NaLiMg<sub>2</sub>As<sub>2</sub> (sodium lithium magnesium arsenide) (No. 129)
functional: r2SCAN+rVV10
energy above the convex hull of competing phases: 11 meV atom⁻¹

BaCa5O6 (C2/m)
functional: HSE06
E<sub>form</sub>: -2.9 eV atom⁻¹